Computed values

[PBEsol+SOC] monoclinic UCu2P2O10 [C2/m, monoclinic]: magnetic moment per formula unit = 0.01 μB
[r2SCAN+rVV10] orthorhombic Sr2PbO3 (strontium lead oxide) [Immm, orthorhombic]: total magnetic moment = 0.00 μB/formula unit
[r2SCAN] orthorhombic TcMn2B (technetium manganese boride) [Pnma, orthorhombic]: total magnetic moment = 0.00 μB per formula unit
[r2SCAN+U] trigonal CsCr3O8 (cesium chromium oxide) [P-3, trigonal] (remark: the magnetic order is undecided): total magnetic moment per formula unit = 3.0 μB
[r2SCAN+U+rVV10] rhombohedral GaMoF6 (gallium molybdenum fluoride) [R-3, rhombohedral] (remark: the magnetic order is undecided): total magnetic moment = 0.00 μB per formula unit
[r2SCAN+rVV10] orthorhombic Tl2UCl5 (thallium uranium chloride) [Pnma, orthorhombic] (remark: the magnetic order is undecided): total spin moment per formula unit = 3.00 μB
[r2SCAN] tetragonal Ag6CdGa intermetallic [P4/mmm, tetragonal]: magnetic moment = 0.00 μB/formula unit
[LDA] monoclinic CuMoP2S6 [C2, monoclinic] (remark: another spin order may be lower): magnetic moment per formula unit = 2.67 μB
[r2SCAN] hexagonal NdCoZn4 intermetallic [P-6m2, hexagonal] (remark: 4f moments left out): total spin moment = 0.00 μB per formula unit
[PBEsol] cubic Fe4Co3Ni intermetallic [Im-3m, cubic]: total magnetization per formula unit = 16.57 Bohr magnetons
[r2SCAN] Ti2NbSi2 [P4/mbm]: total spin moment = 0.00 μB per formula unit
[HSE06] monoclinic CaLaAl3S7 (calcium lanthanum aluminum sulfide) [P2_1, monoclinic]: total magnetic moment = 0.00 μB per formula unit
[r2SCAN] monoclinic La2ZnPdO6 (lanthanum zinc palladium oxide) [P2_1/c, monoclinic]: net magnetic moment = 0.00 μB/formula unit
[r2SCAN+rVV10] rhombohedral Na2IrNi intermetallic [R3m, rhombohedral] (remark: another spin order may be lower): magnetic moment = 1.31 μB/formula unit
[PBEsol] cubic Ta3NbFe12 intermetallic [Im-3m, cubic] (remark: another spin order may be lower): magnetic moment = 11.36 μB/formula unit
[LDA+U] rhombohedral KUF6 (potassium uranium fluoride) [R-3, rhombohedral] (remark: another spin order may be lower): net magnetic moment = 1.00 μB/formula unit